Simulation summary

a SnGa2ZnAs4(110) slab in No. 121 was studied in HSE06, as a correction to r²SCAN+rVV10, where its surface HSE06 ionisation potential (IP) equals 5.23 eV and its EA (HSE06, most stable surface) equals 4.19 eV. Within HSE06, as a correction to r²SCAN, a Ta2Cd4O9(10-12) slab in No. 165 is found to have a surface HSE06 ionisation potential (IP) of 7.30 eV and a surface EA (HSE06) of 3.42 eV. Within HSE06, as a correction to r²SCAN+rVV10, the (210) face of zinc germanate (Zn2GeO4) in No. 62 is found to have a surface HSE06 ionisation potential (IP) of 8.78 eV and a surface EA (HSE06) of 4.73 eV.